First-principles data

When MnFeSe$_2$F$_2$ (Pm) is calculated with rev-vdW-DF2, the unit-cell volume is 99.89 Å³ and the number of atoms in the cell is 6.

We ran r2SCAN on TiNbO$_4$ (Cmmm) and found that its volume of the conventional unit cell is 133.8 Å³, its number of formula units Z is 2 and its volume per atom is 11.15 Å³.

We ran r2SCAN on Y$_2$FeGaC (P4/mmm) and found that its volume of the conventional unit cell (Z = 1) is 93.15 Å³.

When TlSnP (P6$_3$mc) is calculated with r²SCAN+rVV10, the unit cell volume is 161.5 Å³ and the number of atoms in the cell is 6.

When TlInS (Cmcm) is calculated with HSE06, the cell volume (12 atoms) is 348.5 Å³.

We ran HSE06 on Li$_2$CaAmH$_6$ (Fm-3m) and found that its cell volume is 392.8 Å³ and its number of formula units Z is 4.

When Ir$_2$HfIn (I4/mmm) is calculated with r2SCAN, the unit cell volume (Z = 2) is 134.5 Å³.

When V2Rh3Sn2As (Pbam) is calculated with PBE, the volume of the unit cell (Z = 2) is 255.7 Å³ and the volume per atom is 15.98 Å³.

We ran PET-MAD-S 1.6+D3(BJ) (machine-learned potential) on AlGaAs$_2$ (Pmc2$_1$) and found that its unit cell volume (8 atoms) is 180.4 Å³.

We ran r2SCAN on Fe$_2$CuGe (P-3m1) and found that its unit cell volume is 910.1 Å³, its number of formula units Z is 18 and its volume per atom is 12.64 Å³.

When indium monoarsenide is calculated with r²SCAN+D4, the unit-cell volume (Z = 4) is 225.6 Å³ and the volume per atom is 28.20 Å³.

When Na2S2O7 (P1) is calculated with PBEsol, the cell volume V is 160.4 Å³ and the number of formula units Z is 1.

When Hf3Nb3Sn2 (R32) is calculated with r2SCAN, the volume of the conventional unit cell (hexagonal axes, Z = 3) is 481.9 Å³.

When Li$_2$BeH(NH$_2$)$_3$ (P1) is calculated with HSE06, the unit cell volume (13 atoms) is 105.6 Å³.

We ran vdW-DF3-opt2 on HfRuNiAl (F-43m) and found that its unit cell volume is 232.4 Å³ and its number of atoms in the cell is 16.

We ran LDA on Na2TaNbO6 (R-3) and found that its cell volume (hexagonal axes, 30 atoms) is 345.3 Å³ and its volume per atom is 11.51 Å³.

We ran PET-OMAD-S+D3(BJ) (machine-learned potential) on C6N12O16 (P21/c) and found that its unit cell volume is 828.1 Å³ and its number of atoms in the cell is 68.

When InScO$_3$ (R3m) is calculated with r2SCAN, the cell volume V (hexagonal axes) is 193.7 Å³ and the number of formula units Z is 3.

We ran SevenNet-0 (machine-learned potential) on CoAg (P-6m2) and found that its unit-cell volume (Z = 1) is 29.15 Å³.

We ran PBEsol on Si$_2$CGe (Cm) and found that its cell volume V (16 atoms) is 236.4 Å³ and its volume per atom is 14.78 Å³.

We ran PBE on Cs$_2$FBr (R-3m) and found that its conventional cell volume (hexagonal axes, 12 atoms) is 457.0 Å³.

When InB$_2$N$_3$ (Cm) is calculated with PBE, the volume of the unit cell (Z = 2) is 132.6 Å³ and the volume per atom is 11.05 Å³.

When HgMgSeTe (R3m) is calculated with PBE, the cell volume V (hexagonal axes) is 382.5 Å³ and the number of atoms in the cell is 12.

When lithium tetraselenophosphate (P-43m) is calculated with SCAN+rVV10, the volume of the conventional unit cell is 238.1 Å³ and the number of atoms in the cell is 8.